Computed values

When germanium-tellurium-selenium glass (37 at.% Ge, 34 at.% Te and 29 at.% Se) is calculated with r2SCAN+rVV10 (remark: a learned potential made the glass), the mass density is 4.880 g/cm^3, the elastic modulus is 20.368 GPa, the CN_avg is 2.733, the bond length averaged over all bonds is 2.533 angstrom and the formation energy per atom is -0.061 eV/atom.